formula  symmetry  functional  remark  result
tetragonal zinc aluminum selenide (ZnAl2Se4)  P-42m  DFT (PBEsol)  -  unit cell volume (Z = 1) 163.6 Å³; volume per atom 23.38 Å³
tetragonal BaZrN2  P4/nmm  DFT (PBEsol)  -  unit cell volume 142.3 Å³; number of formula units Z 2; volume per atom 17.79 Å³
trigonal ordered Si1.5Ge0.5C  P3m1  PBE+SOC  -  cell volume V 78.72 Å³; number of atoms in the cell 6
In2Ga3AlSb4As2  Cm  PET-OMat-S (machine-learned potential)  -  unit cell volume 719.0 Å³; number of atoms in the cell 24
chalcopyrite silver indium selenide  I-42d  r2SCAN meta-GGA  -  unit cell volume (16 atoms) 449.3 Å³
hexagonal Tm5Pt3  P63/mcm  r2SCAN meta-GGA  -  cell volume V 360.3 Å³; number of atoms in the cell 16; volume per atom 22.52 Å³
orthorhombic Sc2CoAs  Amm2  PET-OMat-S (machine-learned potential)  -  volume of the unit cell (8 atoms) 140.7 Å³
orthorhombic LiAg3  Fmmm  DFT-LDA  -  volume of the unit cell (Z = 4) 245.4 Å³; volume per atom 15.33 Å³
rhombohedral V2Se3  R-3c  r2SCAN meta-GGA  not the ground state; doubtful  unit cell volume (hexagonal axes) 554.5 Å³; number of atoms in the cell 30
orthorhombic BaPF  Cmcm  r2SCAN meta-GGA  -  unit cell volume (Z = 4) 269.2 Å³; volume per atom 22.43 Å³
orthorhombic NbOsO4  Cmmm  MACE-MPA-0 (machine-learned potential)  -  volume of the conventional unit cell (12 atoms) 139.7 Å³; volume per atom 11.64 Å³
orthorhombic PdSn  Pnma  TPSS  -  unit cell volume 153.6 Å³; number of atoms in the cell 8